When SrNiPdGa2 (I-4m2, tetragonal) is calculated with r²SCAN, the real permittivity ε′ at 633 nm is -7.8 and the ε″(633 nm) is 13. We ran r2SCAN+rVV10 with HSE06 band edges on Pd(111) on LiCl(110) (rock salt structure) and found that its electron barrier height is 4.32 eV.